Calculated properties

formula  space group  theory  result
Sr₂Ir  Fm3̄m  PET-OMAD-S (machine-learned potential)  unit cell volume (12 atoms) 361.4 Å³
Mo₁₃O₃₃  C2  DFT (r2SCAN)  unit cell volume 1207 Å³; number of formula units Z 2
LaOBr  P4/nmm  r2SCAN+D4  unit cell volume 128.6 Å³; number of atoms in the cell 6
RbAu (rubidium auride)  P6₃/mmc  HSEsol  unit cell volume 144.4 Å³; number of formula units Z 2
V12SnGeSi2  Fm-3  DFT-PBEsol  unit cell volume (64 atoms) 849.2 Å³; volume per atom 13.27 Å³
MgCd3O4  Cmmm  DFT-PBEsol  unit cell volume 195.4 Å³; number of atoms in the cell 16
ScBiO₃  C2/m  N12  unit cell volume 280.8 Å³; number of atoms in the cell 20
In₃AlNSb₃  Amm2  MS-PBEl  unit cell volume 455.2 Å³; number of formula units Z 2
Ca₂SbH  P4/nmm  DFT (r2SCAN)  unit cell volume (Z = 2) 182.5 Å³
A15 niobium-germanium  Pm3̄n  DFT-PBEsol  unit cell volume 133.0 Å³; number of atoms in the cell 8; volume per atom 16.63 Å³
RaCoF6  R-3m  r2SCAN+U  unit cell volume (hexagonal axes, Z = 3) 344.4 Å³
Ir₃Rh  C2/m  DFT-PBEsol  unit cell volume 111.4 Å³; number of atoms in the cell 8